Simulation summary

Q: What does r2SCAN+D3(BJ) give for C10H10F6IN2P (C2/m)?
A: The conventional cell volume (Z = 2) is 705.2 Å³.

Task: estimate the r2SCAN meta-GGA result for hexagonal close-packed aluminium.
Answer: unit cell volume (2 atoms) 31.91 Å³

Task: estimate the r2SCAN meta-GGA result for SrPa2O6 (P63/mmc).
Answer: unit cell volume (Z = 2) 256.7 Å³ and volume per atom 14.26 Å³

Q: What does r2SCAN+rVV10 give for SrO4Cl2 (Ccce)?
A: The unit cell volume is 430.8 Å³ and the number of formula units Z is 4.

Task: estimate the MACE-MPA-0 (machine-learned potential) result for tetragonal PbHgSe2 (P4/mmm).
Answer: unit cell volume 223.4 Å³, number of atoms in the cell 8 and volume per atom 27.93 Å³

Q: What does rVV10 give for rhombohedral Pb2SnBr6 (R-3m)?
A: The conventional cell volume (hexagonal axes, Z = 3) is 946.9 Å³ and the volume per atom is 35.07 Å³.

Q: What does PET-OMAD-S (machine-learned potential) give for rhombohedral Sn2Ge5Si (R3m)?
A: The volume of the conventional unit cell (hexagonal axes) is 604.9 Å³, the number of formula units Z is 3 and the volume per atom is 25.21 Å³.

Q: What does SevenNet-l3i5+D3(BJ) (machine-learned potential) give for monoclinic YTaCl8 (P2)?
A: The unit cell volume (10 atoms) is 281.7 Å³.

Task: estimate the vdW-DF-cx result for monoclinic GeTcS3 (P2_1/c).
Answer: unit-cell volume (Z = 8) 740.4 Å³

Q: What does r2SCAN meta-GGA give for monoclinic molybdenum(IV) oxide (P2_1/c)?
A: The unit cell volume is 131.4 Å³ and the number of formula units Z is 4.

Task: estimate the DFT (PBE) result for alpha-PbO2-type germanium(IV) oxide (Pbcn).
Answer: unit cell volume (Z = 4) 114.6 Å³ and volume per atom 9.546 Å³

Task: estimate the rVV10 result for monoclinic ordered Ca2Ta0.5Nb0.5N3 (C2).
Answer: volume of the unit cell 318.4 Å³ and number of atoms in the cell 24

Task: estimate the DFT (PBE) result for monoclinic Ga6Al2N7P (Cm).
Answer: volume of the conventional unit cell 398.4 Å³ and number of atoms in the cell 32

Task: estimate the DFT (PBEsol) result for AuMgCuZn (F-43m).
Answer: conventional cell volume 236.9 Å³, number of atoms in the cell 16 and volume per atom 14.81 Å³

Q: What does r2SCAN meta-GGA give for hexagonal LuPdTl (P-62m)?
A: The volume of the conventional unit cell (Z = 3) is 190.3 Å³.

Q: What does r2SCAN meta-GGA give for cubic MgMnAlH6 (F-43m)?
A: The volume of the conventional unit cell is 239.0 Å³ and the number of atoms in the cell is 36.